DFT results

formula; space group; theory; remark; result
YRu3B2; No. 191; r2SCAN+SOC; -; volume of the unit cell (Z = 1) 78.41 Å³
NiSiTe; No. 216; r²SCAN; -; "volume of the unit cell 221.3 Å³; number of atoms in the cell 12"
KTlTcBr6; No. 163; r2SCAN+rVV10; -; "volume of the unit cell (18 atoms) 619.4 Å³; volume per atom 34.41 Å³"
Bi5SbSe3Te6; No. 8; rVV10; -; "volume of the unit cell (Z = 2) 1020 Å³; volume per atom 33.99 Å³"
NaAlSiC2; P3m1; HSE; -; volume of the unit cell (Z = 1) 60.90 Å³
Ti3VRh4; I4/mmm; GGA-PBEsol; -; "volume of the unit cell 226.6 Å³; number of atoms in the cell 16"
AlIn5NAs5; No. 6; MACE-MPA-0 (machine-learned potential); -; "volume of the unit cell 306.8 Å³; number of formula units Z 1"
TaNbSb2; No. 44; SevenNet-l3i5 (machine-learned potential); doubtful: it relaxed to a cell whose proportions differ from the given one's by over 8%; "volume of the unit cell 170.1 Å³; number of formula units Z 2"